{"compound": "monolayer α-In2Se3 (octahedral In down) on Al(110)", "method": "r²SCAN+rVV10", "remark": "the sheet didn't stay whole", "unrelaxed separation energy per unit area [J/m^2]": 1.48, "monolayer–substrate separation [angstrom]": 2.14, "work function Φ of the contact [eV]": 4.14}
{"compound": "Li3PO4(101)/hexagonal GaN(0001)B, fit 2", "method": "r²SCAN+rVV10", "W_sep [J/m^2]": 1.37, "minimum interfacial distance [angstrom]": 1.88}
{"compound": "Y3VB7", "space_group": "Cmcm", "method": "r2SCAN meta-GGA", "main component V_zz of the EFG tensor at V [×10²¹ V/m²]": 4.42, "(V_xx − V_yy)/V_zz at the V site": 0.17, "magnitude of the V quadrupole coupling constant [MHz]": 5.55, "position of the highest-frequency peak in the vanadium NQR spectrum [MHz]": 1.19}
{"compound": "Ba5Si", "space_group": "C2/m", "method": "r2SCAN meta-GGA", "second-order elastic constant C44 [GPa]": 6.1, "second-order elastic constant C55 [GPa]": 5.5, "second-order elastic constant C66 [GPa]": 6.5, "second-order elastic constant C15 [GPa]": 1.8, "second-order elastic constant C25 [GPa]": -2.0, "second-order elastic constant C35 [GPa]": -0.9}
{"compound": "RbSbCl2F2", "space_group": "P2/c", "method": "r²SCAN + SOC", "valence-band spin splitting Δ_v [meV]": 0.00, "VB spin-splitting coefficient α [eV Å]": 0.00, "spin-orbit-induced spin splitting in the conduction band [meV]": 0.00, "spin-splitting parameter α of the conduction band [eV Å]": 0.00}
{"compound": "La4N2Te3", "space_group": "C2/c", "method": "N12-SX", "calculated smallest valence-to-conduction band gap at the same k-point [eV]": 1.813}
{"compound": "Al5C3N(0001)/Sr2TiO4(001)", "method": "r²SCAN+rVV10", "W_sep [J/m^2]": 1.20, "minimum interfacial distance [angstrom]": 1.85, "interfacial dipole energy [eV]": 2.99}
{"compound": "LaBa5Te6", "space_group": "C2/m", "method": "r²SCAN+rVV10", "Drude plasma energy ħΩ_p [eV]": 2.17, "√⟨v_F²⟩ [×10⁵ m/s]": 5.23, "ρ·λ [×10⁻¹⁶ Ω m²]": 56.1, "minimum unscreened plasma frequency [eV]": 2.06, "plasma frequency along the direction where it is highest [eV]": 2.37, "resistivity–mean free path product along the best axis [×10⁻¹⁶ Ω m²]": 47.4}
{"compound": "IGTO glass (Sn:In:Ga = 48:30:22)", "method": "r²SCAN+rVV10", "remark": "a learned potential made the glass", "glass-limit thermal conductivity at 300 K from Cahill's formula [W/m·K]": 0.93, "Cahill-Pohl lower limit to the thermal conductivity at high T [W/m·K]": 1.0, "P-wave velocity V_P [km s⁻¹]": 5.05, "transverse speed of sound [km s⁻¹]": 2.57}
{"compound": "Al6WO12", "space_group": "R-3", "method": "SevenNet-0 (machine-learned potential)", "lowest q = 0 optical phonon frequency ν_opt (minus sign if imaginary) [1/cm]": 184.9}
{"compound": "Mn2Co2MgO8", "space_group": "Imm2", "method": "r²SCAN+U", "DOS effective mass m_d* of the conduction band [m_0]": 2.0, "effective conduction band density of states (300 K) [cm⁻³]": 7.2e+19, "splitting between the lowest CB and the next like-spin CB [eV]": 0.12, "hole effective mass m_p* [m_0]": 3.4, "m_dh* [m_0]": 3.2, "N_v at 300 K [cm⁻³]": 1.5e+20}
{"compound": "TaWS3Te", "space_group": "Cm", "system": "sheet, 1 layer", "method": "r²SCAN+D3(BJ)", "energy of cleavage [J/m^2]": 0.47}